Simulation summary

With r²SCAN+SOC, we obtain for Ca₃Zn (Pm3̄m, no. 221) a cell volume of 129.8 Å³ and a number of formula units Z of 1. With OFR2, we obtain for NbRh₇ (Fm3̄m, no. 225) a cell volume V (Z = 4) of 446.1 Å³. Calculations on CaSnF₆ (Fm3̄m, no. 225) with DFT-LDA yield a volume of the conventional unit cell of 572.4 Å³ and a number of formula units Z of 4. Calculations on Y₄N₃F₃ (C2, no. 5) with PET-MAD-S 1.6 (machine-learned potential) yield a cell volume (Z = 2) of 317.4 Å³ and a volume per atom of 15.87 Å³.